DFT results

With BEEF-vdW, we obtain for YScZr (P3m1) a volume of the conventional unit cell (Z = 1) of 78.75 Å³.
Calculations on RhGa₂In (I-4m2) with LDA yield a volume of the conventional unit cell of 126.8 Å³ and a number of atoms in the cell of 8.
With LDA, we obtain for wurtzite SiGe a volume of the conventional unit cell of 82.28 Å³, a number of formula units Z of 2 and a volume per atom of 20.57 Å³.
With r2SCAN, we obtain for Ce₂Ta₃V₃S₁₂ (P-62m) a volume of the conventional unit cell of 403.0 Å³ and a number of formula units Z of 1.